DFT results

We ran DFT-r2SCAN on Ni2Pt6Ga (C2/m) and found that its elastic tensor component C11 is 306 GPa, its elastic tensor component C12 is 196 GPa, its elastic tensor component C13 is 157 GPa, its elastic tensor component C22 is 303 GPa, its elastic tensor component C23 is 187 GPa and its elastic tensor component C33 is 345 GPa. When BNaO4Si (P6_3) is calculated with DFT-r2SCAN, the elastic tensor component C11 is 207 GPa, the elastic tensor component C12 is 54.9 GPa, the elastic tensor component C13 is 33.6 GPa, the elastic tensor component C33 is 182 GPa and the elastic tensor component C44 is 70.2 GPa. When Ni(UO2)2(AsO4)2·12H2O (P-1) is calculated with r2SCAN+U+rVV10, the elastic tensor component C24 is -0.5 GPa, the elastic tensor component C25 is 0.9 GPa, the elastic tensor component C26 is -2.2 GPa, the elastic tensor component C34 is 1.8 GPa, the elastic tensor component C35 is -4.3 GPa and the elastic tensor component C36 is -1.0 GPa. We ran DFT-r2SCAN on Ti5Ta2Al2 (C2/m) and found that its elastic tensor component C44 is 98.9 GPa, its elastic tensor component C55 is 45.7 GPa, its elastic tensor component C66 is 99.0 GPa, its elastic tensor component C15 is 5.7 GPa, its elastic tensor component C25 is 9.6 GPa and its elastic tensor component C35 is -2.0 GPa.